DFT results

- B$_{6}$P (boron subphosphide) [R$\bar{3}$m, no. 166]: PET-OMAD-S (machine-learned potential) conventional cell volume (hexagonal axes) 364.1 Å³, number of formula units Z 6
- SrCa$_{2}$PSI [P3m1, no. 156]: r2SCANh conventional cell volume 176.5 Å³, number of formula units Z 1, volume per atom 29.42 Å³
- Co$_{3}$NiAl$_{4}$ [Im$\bar{3}$m, no. 229]: EAM (force field) conventional cell volume (Z = 2) 181.3 Å³
- TiCoPtAl [P4mm, no. 99]: SCAN conventional cell volume (4 atoms) 53.76 Å³, volume per atom 13.44 Å³